rhombohedral RbLi2InBr6 [R-3] by PET-MAD-S 1.6 (machine-learned potential) -> unit cell volume (hexagonal axes) 984.8 Å³, number of atoms in the cell 30
K2CdZnF6 [Fm-3m] by DFT-PBEsol -> unit cell volume 597.4 Å³, number of atoms in the cell 40, volume per atom 14.94 Å³
monoclinic Cu2Zn2F7 [C2/m] by DFT-PBEsol -> unit cell volume 300.9 Å³, number of atoms in the cell 22
orthorhombic YH3 [Pmmn] by SevenNet-l3i5 (machine-learned potential) -> unit cell volume (8 atoms) 71.43 Å³, volume per atom 8.929 Å³
monoclinic Cd4HgZnSe3Te3 [Cm] by SevenNet-l3i5 (machine-learned potential) -> unit cell volume (Z = 2) 770.5 Å³
In5SnSbAs2Te [P1] by DFT-r2SCAN -> unit cell volume (Z = 1) 329.0 Å³
CaRu2Si2 [I4/mmm] by DFT-r2SCAN -> unit cell volume (Z = 2) 168.6 Å³, volume per atom 16.86 Å³
triclinic K4BN2Cl [P-1] by DFT-r2SCAN -> unit cell volume 185.4 Å³, number of atoms in the cell 8
Lu2Si2O7 [C2/m] by PET-OMAD-S (machine-learned potential) -> unit cell volume (Z = 2) 279.9 Å³
orthorhombic NbW2 [Fmmm] by MACE-MPA-0 (machine-learned potential) -> unit cell volume 200.5 Å³, number of atoms in the cell 12
rhombohedral LaCuSTe [R-3m] by DFT-PBEsol -> unit cell volume (hexagonal axes, Z = 6) 595.5 Å³
monoclinic LaAsO3 [P21/m] by PET-OMat-S (machine-learned potential) -> unit cell volume 144.8 Å³, number of formula units Z 2
B2 LaMg [Pm-3m] by rSCAN -> unit cell volume (Z = 1) 62.64 Å³
WMoGeSi [P3m1] by DFT-PBEsol -> unit cell volume 60.27 Å³, number of atoms in the cell 4
α-NaOH by r2SCAN+rVV10 -> unit cell volume (12 atoms) 122.5 Å³
monoclinic Sr3Ir2O9 [Cm] by r2SCAN+rVV10 -> unit cell volume 350.6 Å³, number of atoms in the cell 28